V$_3$Se$_4$ in C2/m, Se 3d core-level photoemission, reference: 2H-NbSe2, in space group 194
functional: DFT-r2SCAN
binding energy with respect to E$_F$: 53.83 eV
chemical shift of the core level: 0.73 eV
initial-state core-level shift: 0.48 eV
final-state part of the XPS binding energy shift: 0.25 eV

Ta5Mo4 in P-3m1
functional: DFT-r2SCAN
remark: metallic, and in good metals electrons carry most of the heat
bulk-to-shear modulus ratio: 3.52
P-wave velocity V$_P$: 4.77 km s⁻¹
S-wave velocity V$_S$: 2.16 km s⁻¹
average acoustic velocity: 2.44 km s⁻¹
characteristic Debye temperature Θ: 284 K
minimum lattice thermal conductivity: 0.77 W m⁻¹ K⁻¹